Simulation summary

formula & space group & case & theory & remark & result \\
\hline
MgNi2O4 & Cm & - & r2SCAN+U & - & 300 K effective density of valence-band states N$_{V}$ 3.4e+19 cm⁻³; valence-band separation E$_{v1}$ − E$_{v2}$ within the VBM spin channel 0.08 eV; E$_{VBM}$ − E$_{VBM}$(opposite spin) 1.06 eV \\
W9C & P1 & - & r2SCAN & - & formation energy per atom 0.03 eV atom⁻¹ \\
orthorhombic CrSrLi$_{2}$N$_{3}$ & Pbca & - & r2SCAN & - & splitting of the top two valence bands 0.00 eV \\
TaWTeSe3 & Pm & - & r2SCAN+rVV10 & - & C$_{11}$ 172 GPa; C$_{12}$ 37.6 GPa; C$_{13}$ 10.5 GPa; C$_{22}$ 173 GPa; C$_{23}$ 9.6 GPa; C$_{33}$ 44.8 GPa \\
CuInHfS4 & Imma & - & r2SCAN & - & conduction-band effective mass along b 0.28 m₀; a-axis electron effective mass 0.37 m₀; effective electron mass in the c direction 0.63 m₀ \\
In2BiAs & I-42d & - & RPBE & relaxed again to a volume 10% larger than its try's & E$_{ads}$(H) from RPBE 0.37 eV \\
monoclinic C$_{10}$H$_{12}$CuN$_{6}$S$_{2}$ & P2$_{1}$/c & - & r2SCAN+rVV10 & - & 300 K effective density of valence-band states N$_{V}$ 2.1e+20 cm⁻³; valence-band separation E$_{v1}$ − E$_{v2}$ within the VBM spin channel 0.00 eV; E$_{VBM}$ − E$_{VBM}$(opposite spin) 0.16 eV \\
rhombohedral In$_{8}$AgPt$_{6}$ & R$\bar{3}$ & - & r2SCAN & - & B$_{0}$ 124 GPa \\
orthorhombic Mn$_{2}$Y$_{5}$C$_{7}$ & Cmmm & - & r2SCAN & - & mean Y Bader volume 14.3 Å^3; mean Mn Bader volume 12.9 Å^3; mean C Bader volume 14.5 Å^3 \\
orthorhombic AlZr$_{3}$N & Cmcm & Al 2p3/2 core electrons & HSE06 & - & core-level binding energy referenced to the Fermi level 71.55 eV \\
monoclinic GeSb$_{4}$S$_{7}$ & P2$_{1}$/m & point defect Te$_{\mathrm{Sb}}$, site multiplicity 2, Wyckoff letter e, coordinates 0.42 0.25 0.88 & r2SCAN+rVV10 with HSE06 band edges & - & (1+/1-) level relative to the valence band maximum 1.21 eV; (1+/1-) level's depth below the conduction band minimum 0.42 eV \\
TaP2 & C2/m & - & r2SCAN & - & reflectivity at 450 nm 45 %; reflectivity at 550 nm 47 %; reflectivity at 633 nm 46 %; reflectivity at 650 nm 45 % \\
KTl2MnBr6 & P-1 & - & r2SCAN+U+rVV10 & - & average volume per atom 32.5 Å^3/atom \\
hexagonal ZnBaSi & P6$_{3}$/mmc & - & a learned potential, harmonic, on a structure that the potential relaxed and DFT didn't & - & lowest Γ-point optical phonon frequency from a machine-learned potential (negative if imaginary) 70 cm⁻¹; highest zone-centre mode wavenumber from an ML force field neglecting LO/TO splitting 261 cm⁻¹; lowest phonon frequency at cell-doubling wavevectors from a machine-learning potential (negative if imaginary) 43 cm⁻¹; most negative phonon frequency (MLIP, 0 if no imaginary modes) 0 cm⁻¹; MLIP maximum phonon frequency 292 cm⁻¹; first moment of the normalised phonon DOS from a machine-learned potential 144 cm⁻¹ \\
half-Heusler NdPdBi(100)/cubic BaSnO$_{3}$(100) heterojunction & - & - & r2SCAN+rVV10 with HSE06 band edges & 4f levels left out & valence-band offset (NdPdBi minus BaSnO$_{3}$) 3.34 eV; conduction-band offset (NdPdBi minus BaSnO$_{3}$) 0.972 eV \\
hexagonal Ti$_{3}$Mg$_{2}$O$_{8}$ & P6$_{3}$mc & positive charge carriers (holes) & r2SCAN + SOC & The holes are so heavy that they may hop rather than move in bands, which the calculation assumes & peak τ-scaled power factor σS²/τ at room temperature 24 ×10¹⁰ W/(m K² s); peak τ-scaled power factor σS²/τ at 600 K 26 ×10¹⁰ W/(m K² s); peak τ-scaled power factor σS²/τ at 900 K 25 ×10¹⁰ W/(m K² s) \\
monoclinic Ag$_{2}$PS$_{3}$ & P2$_{1}$/c & - & r2SCAN & - & Ag 4d electron count per atom (filled states) 9.9; Ag 4d-band center vs. VBM (occupied states) -3.07 eV; P 3p electron count per atom (filled states) 2.9; S 3p electron count per atom (filled states) 4.7; S 3p-band center vs. VBM (occupied states) -3.13 eV \\
orthorhombic Sn$_{2}$Co$_{2}$Hf$_{7}$ & Imm2 & - & r2SCAN & - & Hf 5d electron count per atom (filled states) 3.0; Hf 5d-band center vs. E$_{F}$ (occupied states) -1.94 eV; Co 3d electron count per atom (filled states) 7.9; Co 3d-band center vs. E$_{F}$ (occupied states) -2.24 eV; Sn 5s electron count per atom (filled states) 1.4; Sn 5s-band center vs. E$_{F}$ (occupied states) -7.72 eV \\
U2O2Cl5 & Cmmm & (100) surface, ending in 2 Cl over U2O2Cl & r2SCAN & - & local magnetic moment of the topmost U atoms 1.12 μB \\
orthorhombic Rh$_{2}$Mg$_{5}$Y & Immm & - & r2SCAN & - & reflectivity at 450 nm 52 %; reflectivity at 550 nm 64 %; reflectivity at 633 nm 69 %; reflectivity at 650 nm 70 % \\
wurtzite AlAs & - & calculated at 600 K & r2SCAN & - & lattice contribution to the thermal conductivity parallel to a 34 W m-1 K-1; lattice contribution to the b-axis thermal conductivity 34 W m-1 K-1; κ$_{L}$,c 34 W m-1 K-1 \\
monoclinic Pb$_{4}$KSe$_{5}$ & C2/m & - & r2SCAN & - & net spin moment 0.00 Bohr magnetons per atom \\
Cd5STe4 & R3m & -1.6% uniaxial strain along [1-100] & HSE06 & - & theoretical band gap 1.08 eV \\
tetragonal BeY$_{5}$S$_{4}$ & I4/m & (310) surface & r2SCAN & - & surface energy σ 0.80 J/m^2 \\